compound & symmetry & functional & result \\
\hline
CdP$_2$O$_6$ & P-31m, #162 & SCAN+rVV10 & unit cell volume 86.70 Å³; number of atoms in the cell 9 \\
BaSr2Ca2Mg & I-4m2 & DFT (PBEsol) & unit cell volume (24 atoms) 1052 Å³ \\
Pd14SnTe & P4/mmm & DFT (r2SCAN) & unit cell volume 249.3 Å³; number of atoms in the cell 16 \\
Sc$_2$Bi$_2$TeSe & P4mm, #99 & DFT (PBEsol) & unit cell volume 151.9 Å³; number of formula units Z 1 \\
Be$_3$Hg$_3$SeTe$_5$ & P3m1, #156 & DFT (r2SCAN) & unit cell volume (Z = 1) 333.8 Å³; volume per atom 27.82 Å³ \\
BiTeBr & Pnma & r2SCAN+rVV10 & unit cell volume 402.4 Å³; number of formula units Z 4 \\
ZrS & F-43m, #216 & hybrid DFT (HSE06) & unit cell volume (8 atoms) 186.1 Å³ \\
In$_2$Ga$_2$PSb$_3$ & C2, #5 & DFT (PBE) & unit cell volume 486.4 Å³; number of formula units Z 2 \\
AlCrV2O8 & C2/m & r2SCAN+U & unit cell volume 546.2 Å³; number of formula units Z 4 \\
MgScAu$_2$ & Fm-3m, #225 & DFT (r2SCAN) & unit cell volume 294.1 Å³; number of atoms in the cell 16 \\
SrNiPdInSi & Pma2 & MACE-MPA-0 (machine-learned potential) & unit cell volume (Z = 4) 397.4 Å³ \\
Fe$_3$Co$_2$Ni & P4/mmm, #123 & EAM (force field) & unit cell volume 68.55 Å³; number of formula units Z 1 \\
Au$_4$Ag$_3$In$_2$ & C2/m, #12 & SevenNet-l3i5 (machine-learned potential) & unit cell volume (18 atoms) 340.7 Å³; volume per atom 18.93 Å³ \\
Fr2AsP2 & Fmmm & PET-MAD-S 1.6 (machine-learned potential) & unit cell volume 1573 Å³; number of formula units Z 8 \\
RbC$_2$O$_2$ & C2/m, #12 & DFT (r2SCAN) & unit cell volume (20 atoms) 327.4 Å³; volume per atom 16.37 Å³ \\
In5AlSb6 & Pmm2 & DFT (r2SCAN) & unit cell volume 409.8 Å³; number of formula units Z 1 \\